* MgLa2SnO6 (R-3, #148): SG4 unit cell volume (hexagonal axes) 382.3 Å³, number of formula units Z 3
* beta-MoGe2 (I4/mmm): PET-OMat-S (machine-learned potential) unit cell volume (Z = 2) 92.32 Å³
* GdVO3 (Pnma): r²SCAN unit cell volume 229.8 Å³, number of formula units Z 4
* Li3Ca (Pm-3m): GGA-PBE unit cell volume 108.2 Å³, number of atoms in the cell 4, volume per atom 27.05 Å³
* Ag5Te2Cl (C2/m, #12): GGA-PBEsol (remark: doubtful: it relaxed to a cell whose proportions differ from the given one's by over 8%) unit cell volume 370.4 Å³, number of atoms in the cell 16, volume per atom 23.15 Å³
* Ba3GaN3 (P63/m, #176): r²SCAN unit cell volume 320.9 Å³, number of formula units Z 2, volume per atom 22.92 Å³
* CeHf3N4 (R-3m): r²SCAN unit cell volume (hexagonal axes) 300.7 Å³, number of atoms in the cell 24, volume per atom 12.53 Å³
* HgCdZn(SH)S2Cl (Pm, #6): HSE06+D3 unit cell volume (8 atoms) 174.0 Å³, volume per atom 21.75 Å³
* L10 PtCd: r²SCAN unit cell volume 34.02 Å³, number of formula units Z 1
* MnGaGe (P4/nmm): r²SCAN unit cell volume 94.97 Å³, number of atoms in the cell 6
* AlB2-type uranium diboride: GGA-PBE unit cell volume (3 atoms) 33.12 Å³, volume per atom 11.04 Å³
* Pt2GaSn (Fdd2, #43): HSE unit cell volume 1175 Å³, number of atoms in the cell 64
* Cs2HfCl4Br2 (C2/m, #12): vdW-DF2 unit cell volume (Z = 2) 611.9 Å³
* SrO3 (Aea2, #41): r2SCAN+rVV10 unit cell volume 223.7 Å³, number of atoms in the cell 16, volume per atom 13.98 Å³
* YSeF (yttrium selenide fluoride) (P4/nmm, #129): GGA-PBEsol unit cell volume (Z = 2) 123.6 Å³, volume per atom 20.60 Å³
* PbAl2S4 (I422, #97): r2SCAN+rVV10 unit cell volume (14 atoms) 320.3 Å³